Computed values

PET-OMAD-S (machine-learned potential) gives Ru3 Si2 Y1 [P6/mmm] a cell volume of 94.05 Å³, a number of formula units Z of 1 and a volume per atom of 15.67 Å³.
r2SCAN gives B2 W1 Zr2 [P4/mbm] a cell volume of 137.8 Å³ and a number of atoms in the cell of 10.
rigid-ion Morse (force field) predicts that Ge1 O8 Si3 [Cmmm] has a cell volume of 206.7 Å³ and a number of formula units Z of 2.
PBEsol gives Y2Sc2AlN5 [Cm] a cell volume of 242.0 Å³, a number of formula units Z of 2 and a volume per atom of 12.10 Å³.
HSE06 gives Cs2 F6 K1 Ti1 [I4/mmm] a cell volume of 387.2 Å³ and a number of formula units Z of 2.
PET-OMat-S (machine-learned potential) predicts that In2Ga2S3Te [Pm] (remark: doubtful: it relaxed to a cell whose proportions differ from the given one's by over 8%) has a cell volume of 220.2 Å³ and a number of formula units Z of 1.
PET-OMat-S (machine-learned potential) predicts that HfZr3Cu2 [P4mm] has a cell volume (6 atoms) of 115.4 Å³.
SevenNet-0 (machine-learned potential) gives CuPt-ordered GaAlAs2 a cell volume (hexagonal axes) of 283.7 Å³, a number of atoms in the cell of 12 and a volume per atom of 23.64 Å³.